According to r2SCAN meta-GGA, RbIn(SeO4)2 in R-3 (at 300 K) has a κ<sub>L</sub> along c in a single 100 nm grain of 0.58 W/mK. According to r2SCAN meta-GGA, O6 Te1 W1 in No. 148 (at 300 K) has a single-grain lattice thermal conductivity κ<sub>l</sub> (a axis, 100 nm grain) of 16 W/mK, a b-axis κ<sub>ph</sub> within one 100 nm crystallite of 16 W/mK and a κ<sub>L</sub> along c in a single 100 nm grain of 20 W/mK. At the r2SCAN+rVV10 level, P2 S6 Sc1 in No. 146 (at 300 K) (remark: metallic, and in good metals electrons carry most of the heat; the lattice part leaves out scattering by electrons, so may be too high) shows a single-grain lattice thermal conductivity κ<sub>l</sub> (a axis, 100 nm grain) of 2.8 W/mK, a b-axis κ<sub>ph</sub> within one 100 nm crystallite of 2.8 W/mK and a κ<sub>L</sub> along c in a single 100 nm grain of 0.83 W/mK. According to r2SCAN meta-GGA, Ge2 N2 O1 in No. 36 (at 300 K) has a single-grain lattice thermal conductivity κ<sub>l</sub> (a axis, 100 nm grain) of 13 W/mK, a b-axis κ<sub>ph</sub> within one 100 nm crystallite of 17 W/mK and a κ<sub>L</sub> along c in a single 100 nm grain of 18 W/mK.